Calculated properties

When Br6Na2U [P-3m1] is calculated with r2SCAN+U, the bulk modulus is 15 GPa.